Calculated properties

lithium metathiogermanate (space group Cmc21) by AMSET without the carriers' screening of phonons (r²SCAN's bands fitted to HSE06's, with spin-orbit coupling) → fraction of electron scattering due to polar phonons in the pure crystal at 600 K 92 %, n-type power factor anisotropy at 600 K (AMSET, best-axis peak over worst-axis value at the same doping) 2.8, AMSET-calculated best-axis power factor (PF) at 600 K, maximized over electron concentration 8.0 μW/(cm K²), electrical conductivity at an electron concentration of 10¹⁹ cm⁻³ and 600 K (AMSET) 9 S/cm, electron mobility at n = 10¹⁹ cm⁻³ and 600 K (AMSET) 6 cm² V⁻¹ s⁻¹
ordered Bi2Te1.5S1.5 (space group R3m) by AMSET without the carriers' screening of phonons (r²SCAN's bands fitted to HSE06's, with spin-orbit coupling) → fraction of electron scattering due to polar phonons in the pure crystal at 600 K 84 %, AMSET-calculated best-axis power factor (PF) at 600 K, maximized over electron concentration 3.6 μW/(cm K²), electrical conductivity at an electron concentration of 10¹⁹ cm⁻³ and 600 K (AMSET) 76 S/cm, electron mobility at n = 10¹⁹ cm⁻³ and 600 K (AMSET) 20 cm² V⁻¹ s⁻¹